We ran r²SCAN on Pd6GaSb in P4/mmm and found that its reflectivity for light of wavelength 450 nm is 65 %, its reflectivity for light of wavelength 550 nm is 66 %, its reflectivity for light of wavelength 633 nm is 65 % and its reflectivity for light of wavelength 650 nm is 65 %.

We ran r²SCAN on ZnAuSc in Immm, no. 71 and found that its reflectivity for light of wavelength 450 nm is 48 %, its reflectivity for light of wavelength 550 nm is 48 %, its reflectivity for light of wavelength 633 nm is 55 % and its reflectivity for light of wavelength 650 nm is 56 %.

We ran r²SCAN on Au<sub>10</sub>Pd<sub>2</sub>La in Fmmm, no. 69 and found that its reflectivity for light of wavelength 450 nm is 52 %, its reflectivity for light of wavelength 550 nm is 57 %, its reflectivity for light of wavelength 633 nm is 58 % and its reflectivity for light of wavelength 650 nm is 59 %.

When AlRh<sub>3</sub>Sc<sub>2</sub> in P4/mmm, no. 123 is calculated with r²SCAN, the reflectivity for light of wavelength 450 nm is 34 %, the reflectivity for light of wavelength 550 nm is 47 %, the reflectivity for light of wavelength 633 nm is 51 % and the reflectivity for light of wavelength 650 nm is 52 %.

We ran r²SCAN+U on CrMn<sub>2</sub>O<sub>6</sub> in P-31m, no. 162 and found that its reflectivity for light of wavelength 450 nm is 28 %, its reflectivity for light of wavelength 550 nm is 24 %, its reflectivity for light of wavelength 633 nm is 23 % and its reflectivity for light of wavelength 650 nm is 23 %.

We ran r²SCAN on Zr3NiRhAuZn3 in P-6 and found that its reflectivity for light of wavelength 450 nm is 55 %, its reflectivity for light of wavelength 550 nm is 60 %, its reflectivity for light of wavelength 633 nm is 57 % and its reflectivity for light of wavelength 650 nm is 57 %.

When Cu<sub>6</sub>PdMg<sub>12</sub> in Im-3, no. 204 is calculated with r²SCAN, the reflectivity for light of wavelength 450 nm is 81 %, the reflectivity for light of wavelength 550 nm is 84 %, the reflectivity for light of wavelength 633 nm is 83 % and the reflectivity for light of wavelength 650 nm is 84 %.

When AgMgLaCa in P4mm, no. 99 is calculated with r²SCAN, the reflectivity for light of wavelength 450 nm is 51 %, the reflectivity for light of wavelength 550 nm is 55 %, the reflectivity for light of wavelength 633 nm is 59 % and the reflectivity for light of wavelength 650 nm is 60 %.

We ran r²SCAN+rVV10 on ZnSb (zinc monoantimonide) in Imm2, no. 44 and found that its reflectivity for light of wavelength 450 nm is 39 %, its reflectivity for light of wavelength 550 nm is 42 %, its reflectivity for light of wavelength 633 nm is 50 % and its reflectivity for light of wavelength 650 nm is 51 %.

When Ni<sub>4</sub>La<sub>3</sub>P<sub>4</sub>O<sub>2</sub> in I4/mmm, no. 139 is calculated with r²SCAN, the reflectivity for light of wavelength 450 nm is 32 %, the reflectivity for light of wavelength 550 nm is 30 %, the reflectivity for light of wavelength 633 nm is 40 % and the reflectivity for light of wavelength 650 nm is 43 %.

We ran r²SCAN on Rh5Sn3 in Pbam and found that its reflectivity for light of wavelength 450 nm is 53 %, its reflectivity for light of wavelength 550 nm is 59 %, its reflectivity for light of wavelength 633 nm is 62 % and its reflectivity for light of wavelength 650 nm is 63 %.

We ran r²SCAN on Au<sub>3</sub>Cs<sub>4</sub>As in Pmm2, no. 25 and found that its reflectivity for light of wavelength 450 nm is 35 %, its reflectivity for light of wavelength 550 nm is 28 %, its reflectivity for light of wavelength 633 nm is 31 % and its reflectivity for light of wavelength 650 nm is 31 %.

When Sr2PdAg3In4 in P-4m2 is calculated with r²SCAN, the reflectivity for light of wavelength 450 nm is 58 %, the reflectivity for light of wavelength 550 nm is 75 %, the reflectivity for light of wavelength 633 nm is 77 % and the reflectivity for light of wavelength 650 nm is 77 %.

We ran r²SCAN on InRh<sub>6</sub>Hf<sub>5</sub> in Immm, no. 71 and found that its reflectivity for light of wavelength 450 nm is 37 %, its reflectivity for light of wavelength 550 nm is 40 %, its reflectivity for light of wavelength 633 nm is 46 % and its reflectivity for light of wavelength 650 nm is 47 %.

We ran r²SCAN on ZnMg<sub>2</sub>BaGe in I4mm, no. 107 and found that its reflectivity for light of wavelength 450 nm is 49 %, its reflectivity for light of wavelength 550 nm is 54 %, its reflectivity for light of wavelength 633 nm is 59 % and its reflectivity for light of wavelength 650 nm is 58 %.

When DyNi4B in P6/mmm is calculated with r²SCAN, the reflectivity for light of wavelength 450 nm is 58 %, the reflectivity for light of wavelength 550 nm is 62 %, the reflectivity for light of wavelength 633 nm is 63 % and the reflectivity for light of wavelength 650 nm is 62 %.